| crystal | symmetry | method | unit cell volume (10 atoms) [Å³] |
|---|---|---|---|
| GeHfN<sub>2</sub>O | Cm | LAK | 178.3 |